Simulation summary

AuInTe2 (space group I-42d) by PBEsol (remark: without LO-TO splitting) => highest zone-center phonon 165 cm-1
SnMoTi2 (space group P4/mmm, No. 123) by r2SCAN => volume 17.2 Å³/atom
Fe4YBaO7 (space group P2_1, No. 4) by r²SCAN+U => elastic constant (C44) 44.0 GPa, elastic constant (C55) 33.8 GPa, elastic constant (C66) 45.8 GPa, elastic constant (C15) -7.0 GPa, elastic constant (C25) -1.5 GPa, elastic constant (C35) 2.8 GPa
Be2ZnTe3 (space group C2, No. 5) by r²SCAN+rVV10 => theoretical least direct gap 2.35 eV
FeCaTl2Cl6 (space group P2_1/c, No. 14) by r²SCAN+U+rVV10 => volume 26.1 Å³/atom
W3Ge2Si4 (space group C222, No. 21) by OFR2 => theoretical band gap 0.00 eV
Zn2SrBaO2Se2 (space group P3m1, No. 156), V_Zn, Wyckoff 1c, x = 2/3, y = 1/3, z = 0.77, under growth conditions that most favour this defect by r²SCAN with HSE06 band edges => formation energy with Fermi level at valence band top (charge +4) 0.81 eV, formation energy with Fermi level at valence band top (charge +3) 0.71 eV, formation energy with Fermi level at valence band top (charge +2) 0.90 eV, formation energy with Fermi level at valence band top (charge +1) 1.82 eV, formation energy with Fermi level at valence band top (charge 0) 2.13 eV, formation energy with Fermi level at valence band top (charge -2) 4.93 eV
La3Fe2Sn4 (space group C2/m) by r2SCAN => mean Bader basin volume (La) 24.7 Å³, mean Bader basin volume (Fe) 17.3 Å³, mean Bader basin volume (Sn) 32.5 Å³
TaSiOx glass (Ta:Si = 67:33) by r²SCAN+rVV10 (remark: a learned potential made the glass) => mean Born charge (O) -2.21 e, mean Born charge (Si) 3.94 e, mean Born charge (Ta) 5.76 e
SnCo5Mn2B2 (space group P4/mbm, No. 127) by r2SCAN => magnetisation 1.10 T, spin polarisation at Fermi level -12 %
MnCrVSi (space group F-43m, No. 216) by r2SCAN => mean Bader charge (V) 0.78 e, mean Bader charge (Cr) 0.22 e, mean Bader charge (Mn) -0.25 e, mean Bader charge (Si) -0.75 e
TaBi3O7 (space group C222_1, No. 20), p-type conduction by r²SCAN+SOC => highest power factor over relaxation time (300 K) 15 ×10¹⁰ W/(m K² s), highest power factor over relaxation time (600 K) 19 ×10¹⁰ W/(m K² s), highest power factor over relaxation time (900 K) 19 ×10¹⁰ W/(m K² s)